natisite-type lithium titanosilicate | MACE-MPA-0 (machine-learned potential) | volume of the unit cell: 188.9 Å³ | number of atoms in the cell: 18
orthorhombic RuTiSi (space group Pnma, No. 62) | HSE06 | volume of the unit cell (Z = 4): 171.3 Å³
K3Mn3Br4Cl8 (space group P-1) | PBE | cell volume (Z = 1): 548.6 Å³
tetragonal potassium hexafluorobismuthate(V) (KBiF₆) (space group P4₂/mcm, No. 132) | r2SCAN | volume of the conventional unit cell (Z = 2): 280.8 Å³
orthorhombic ScMg₂LiTe₄ (space group Fmm2, No. 42) | PET-OMat-S (machine-learned potential) | conventional cell volume: 1098 Å³ | number of formula units Z: 4 | volume per atom: 34.30 Å³
barium bromapatite (Ba₅(PO₄)₃Br) | r2SCAN | unit cell volume: 717.4 Å³ | number of formula units Z: 2 | volume per atom: 17.08 Å³
orthorhombic Al₂Ni₃Pt₃ (space group Pmmm, No. 47) | PET-OMat-S (machine-learned potential) | volume of the conventional unit cell: 105.7 Å³ | number of atoms in the cell: 8 | volume per atom: 13.21 Å³
trigonal CrRuTlO₆ (space group P3̄1c, No. 163) | r2SCAN | unit-cell volume: 210.8 Å³ | number of formula units Z: 2
PbFCl-type CaFCl | LDA | volume of the unit cell (Z = 2): 96.38 Å³
tetragonal plumbous oxide (PbO) (space group P4/nmm, No. 129) | HSE06+D3 | cell volume (4 atoms): 82.36 Å³
orthorhombic Ti₁₂Zn₅LiO₃₀ (space group Amm2, No. 38) | r2SCAN | cell volume V (96 atoms): 1094 Å³
Sr2Bi2O2S3 (space group C2/m) | PBEsol | unit cell volume (Z = 2): 399.7 Å³
B2 GaCo | r2SCAN | volume of the conventional unit cell: 23.00 Å³ | number of formula units Z: 1 | volume per atom: 11.50 Å³
tetragonal AlCo₈ (space group I4/mmm, No. 139) | SevenNet-l3i5 (machine-learned potential) | conventional cell volume: 201.2 Å³ | number of formula units Z: 2
rhombohedral MoFeCl₆ (space group R3̄, No. 148) | r²SCAN+U+rVV10 | unit cell volume (hexagonal axes, Z = 3): 519.4 Å³
tetragonal Cu₂Pt (space group I4/mmm, No. 139) | PBEsol | cell volume (Z = 2): 76.19 Å³
trigonal InZn₆Y₂ (space group P3̄m1, No. 164) | PBEsol | unit cell volume (Z = 1): 163.3 Å³
tetragonal RbSiF₅ (space group P4/mmm, No. 123) | r²SCAN+rVV10 | unit-cell volume (Z = 1): 105.6 Å³
monoclinic Zn₂Cd₂TeSe₃ (space group C2, No. 5) | HSE06 | volume of the conventional unit cell (16 atoms): 437.6 Å³
rhombohedral Be₃Ni₄Si (space group R3̄m, No. 166) | r2SCAN | conventional cell volume (hexagonal axes, Z = 3): 222.7 Å³
monoclinic ordered MgTe₀.₂₅S₀.₇₅ (space group Cm, No. 8) | PBEsol | cell volume V: 398.7 Å³ | number of atoms in the cell: 16
orthorhombic SnTl₂S₃ (space group Pnma, No. 62) | r²SCAN+rVV10 | volume of the unit cell: 667.2 Å³ | number of formula units Z: 4
In3PtSn8 (space group Pm-3m) | MS1 | volume of the conventional unit cell (Z = 1): 335.8 Å³
rhombohedral CrGa₂ScO₆ (space group R3, No. 146) | HSE06 | unit-cell volume (hexagonal axes, Z = 3): 305.0 Å³
cubic Co₄AgNb (space group F4̄3m, No. 216) | HSEsol (remark: doubtful) | unit cell volume (24 atoms): 309.4 Å³
tetragonal K₂Ca₂AsBi (space group P4mm, No. 99) | PBE | unit cell volume (6 atoms): 226.7 Å³ | volume per atom: 37.78 Å³
monoclinic SnHfS₄ (space group P2/m, No. 10) | rVV10 | unit cell volume (6 atoms): 140.1 Å³ | volume per atom: 23.35 Å³
MgCo2In (space group Fm-3m) | SevenNet-l3i5 (machine-learned potential) | cell volume V: 232.9 Å³ | number of atoms in the cell: 16
trigonal AlSc₂N₃ (space group P3̄m1, No. 164) | PET-MAD-S 1.6 (machine-learned potential) | unit cell volume: 61.55 Å³ | number of atoms in the cell: 6
tetragonal calcium zirconium trioxide (CaZrO₃) (space group P4mm, No. 99) | SevenNet-0 (machine-learned potential) | unit cell volume (Z = 1): 74.63 Å³ | volume per atom: 14.93 Å³
ZnAlBO4 (space group Pnma) | PBEsol | unit cell volume (Z = 4): 246.1 Å³
rhombohedral GaCuSr₂ (space group R3m, No. 160) | PBEsol | unit cell volume (hexagonal axes): 383.0 Å³ | number of atoms in the cell: 12